First-principles data

formula	space group	theory	result
tetragonal Ba3Zr2O7	#139	MACE-MPA-0 (machine-learned potential)	volume of the conventional unit cell (24 atoms) 400.9 Å³
hexagonal CsNiZn3F9	#188	PBE+U	volume of the unit cell (Z = 2) 535.1 Å³